DFT results

a learned potential, at 300 K with vibrations, on a structure that the potential relaxed and DFT didn't gives Zn₉Mo (P3̄m1, no. 164) a mean atomic volume at room temperature from a machine-learned force field with lattice vibrations of 14.87 Å3/atom.
a learned potential, at 300 K with vibrations, on a structure that the potential relaxed and DFT didn't gives CaGeN2 (Pna21) a mean atomic volume at room temperature from a machine-learned force field with lattice vibrations of 13.52 Å3/atom.
a learned potential, at 300 K with vibrations, on a structure that the potential relaxed and DFT didn't predicts that ZrMoP (P-62m) has a mean atomic volume at room temperature from a machine-learned force field with lattice vibrations of 15.83 Å3/atom.
a learned potential, at 300 K with vibrations, on a structure that the potential relaxed and DFT didn't predicts that RhY₃ (Pnma, no. 62) has a mean atomic volume at room temperature from a machine-learned force field with lattice vibrations of 26.90 Å3/atom.
a learned potential, at 300 K with vibrations, on a structure that the potential relaxed and DFT didn't gives LiFe3PdP12 (R-3) a mean atomic volume at room temperature from a machine-learned force field with lattice vibrations of 14.18 Å3/atom.
a learned potential, at 300 K with vibrations, on a structure that the potential relaxed and DFT didn't predicts that Rh₆Mg₅Sb₆ (Im3̄m, no. 229) has a mean atomic volume at room temperature from a machine-learned force field with lattice vibrations of 18.99 Å3/atom.